ThCr2Si2-type BaPd2As2 by DFT (LDA) → magnetic moment 0.00 μB/formula unit
NiRh7Pd2 (C2) by hybrid DFT (HSE06) (remark: another spin order may be lower) → magnetic moment 11.44 μB/formula unit